[DFT (PBE)] Pt in Fm-3m: volume of the unit cell = 62.51 Å³, number of atoms in the cell = 4
[DFT (r2SCAN)] Li2Sr3B26 (lithium strontium boride) in Pbam, orthorhombic: unit cell volume = 605.1 Å³, number of atoms in the cell = 62
[DFT (PBE)] Si3CGe2 in I-4m2, tetragonal: volume of the conventional unit cell = 211.1 Å³, number of formula units Z = 2
[r2SCAN+rVV10] LiSb4Se4S4 in F-43m, cubic: volume of the unit cell = 1263 Å³, number of atoms in the cell = 52, volume per atom = 24.28 Å³
[DFT-LDA] Sn2S3 (tin sulfide) in R-3m, rhombohedral: conventional cell volume (hexagonal axes, 15 atoms) = 323.4 Å³
[HSE06+D3] C8H4N2 in P21/c, monoclinic: volume of the conventional unit cell (Z = 2) = 319.6 Å³
[DFT (r2SCAN)] SrPd5Sn3 in Pnma: cell volume (36 atoms) = 718.6 Å³, volume per atom = 19.96 Å³
[DFT (r2SCAN)] LiAlS2 (lithium aluminum sulfide) in R-3m, rhombohedral: unit cell volume (hexagonal axes, Z = 3) = 189.5 Å³, volume per atom = 15.79 Å³
[DFT (PBEsol)] intermetallic Hf2ZrPt3Al3 in Amm2, orthorhombic: conventional cell volume (18 atoms) = 310.1 Å³, volume per atom = 17.23 Å³
[r2SCAN+rVV10] TlAu2SeBr in P21/m, monoclinic: cell volume V = 277.7 Å³, number of atoms in the cell = 10
[r2SCAN+rVV10] Ba2YGaS5 (barium yttrium gallium sulfide) in P-1, triclinic: volume of the conventional unit cell = 469.4 Å³, number of formula units Z = 2
[DFT (r2SCAN)] Pb2SSe in P4/nmm: unit cell volume (8 atoms) = 224.9 Å³, volume per atom = 28.12 Å³
[hybrid DFT (HSE06)] RbTlPb2Cl6 (rubidium thallium lead chloride) in R3, rhombohedral: unit-cell volume (hexagonal axes, 30 atoms) = 1049 Å³
[SevenNet-l3i5 (machine-learned potential)] ScInGa2O6 in P-3m1: cell volume (10 atoms) = 116.4 Å³
[DFT (r2SCAN)] SbGa2P3 in I-4m2, tetragonal: cell volume = 280.5 Å³, number of atoms in the cell = 12
[DFT (PBE)] SiAl2 in P-3m1, trigonal: unit cell volume (3 atoms) = 47.09 Å³, volume per atom = 15.70 Å³